## SrZrN2 [P4/nmm]
r2SCAN results
modulus of rigidity (G): 43.3 GPa
modulus of elasticity in tension: 116 GPa
Poisson's ratio σ: 0.33
crystal density: 5.05 g/cc
bulk modulus: 116 GPa
universal elastic anisotropy (AU): 2.8

## mercury zinc telluride HgZn4Te5 [I-4]
PBEsol results
electron effective mass m*: 0.06 mₑ

## calcium manganese nitride Ca6MnN5 [P63/mcm], at T = 300 K
r2SCAN results
lattice thermal conductivity (kL): 5.1 W m-1 K-1
isotope-pure lattice thermal conductivity (LTC): 5.2 W m-1 K-1
lattice thermal conductivity κL for 100 nm grains: 3.6 W m-1 K-1
thermal diffusivity due to phonons: 2.5 mm²/s
volumetric heat capacity at constant volume: 2.03 MJ/(m³ K)
heat-capacity-weighted phonon–phonon linewidth in per cent of frequency: 2.1

## Ti3GeO8 [C222]
HSE06 results
electronic dielectric constant: 4.85
refractive index: 2.20
optical anisotropy Δn: 0.012
below-bandgap Fresnel reflectance: 0.141
αel: 18.0 Å³ per formula unit

## Ag2HgSiTe2Se2 [C2], (100) facet
r2SCAN+rVV10 results
VBM depth below vacuum: 5.0 eV

## film of Bi(01-12) [R-3m] on 4H SiC(11-20)
r2SCAN+rVV10 results
remark: this method failed a lab check: work of separation
interfacial work of separation: 1.20 J/m2

## barium aluminum borate difluoride (BaAl(BO3)F2) [P-62c], oxygen on the fluorine site, in the growth limit that most favours this defect
r2SCAN with HSE06 band edges results
formation energy (charge +1, Fermi level at VBM): 0.04 eV
formation energy (charge 0, Fermi level at VBM): 1.72 eV
formation energy (charge -1, Fermi level at VBM): 4.63 eV

## Ta-V-Al compound TaVAl [Amm2]
r2SCAN results
Fermi-level density of states g(EF) in the presence of SOC: 0.64 per eV per atom
cohesive energy with SOC: 5.51 eV per atom

## palladium indium boride Pd6In2B [Fm-3m]
r2SCAN results
Pd 4d contribution to N(EF) in states per eV per Pd atom: 0.29
In 5s contribution to N(EF) in states per eV per In atom: 0.029
In 5p contribution to N(EF) in states per eV per In atom: 0.49
B 2p contribution to N(EF) in states per eV per B atom: 0.26

## Sr2YAlTe5 [Cmc21], Al on Y's site, in the growth that favours it most
r2SCAN+rVV10 with HSE06 band edges results
formation energy with the Fermi level at midgap: 0.81 eV

## rhodium triammine trichloride (Rh(NH3)3Cl3) [P21/m]
r2SCAN+rVV10 results
calculated minimum direct energy gap: 2.97 eV

## tin platinum sulfide SnPtS4 [P3m1], (1,1) superlattice
PET-MAD-S 1.6+D3(BJ) (machine-learned potential) results
atomic volume: 21 Å³ per atom

## zirconium(IV) silicate (ZrSiO4) [I41/amd], defect pair of a nitrogen-for-oxygen substitution and a phosphorus-for-silicon substitution
HSE06 results
trap level Et − Ev (2+/1+): 1.06 eV
trap depth Ec − Et (2+/1+): 5.39 eV
trap level Et − Ev (1+/0): 1.68 eV
trap depth Ec − Et (1+/0): 4.77 eV
trap level Et − Ev (0/2-): 6.01 eV
trap depth Ec − Et (0/2-): 0.44 eV

## magnesium indium tin antimonide MgInSnSb [P4mm]
PBEsol results
remark: doubtful
average DOS within approximately ±0.2 eV of the Fermi level: 0.430 states/eV per atom
mean Fermi velocity ⟨vF⟩: 9.349 10⁵ m/s

## copper chromium tungsten oxide CuCrW2O8 [C2/c]
HSE06 results
max abs(m) in Cr atomic spheres: 2.44 μ_B

## manganese rhodium oxide MnRh2O4 [Fd-3m], (100) facet, outermost layer half a layer of Mn, subsurface 2 O, from the bulk band edges
r2SCAN+U results
CBM depth below vacuum: 3.2 eV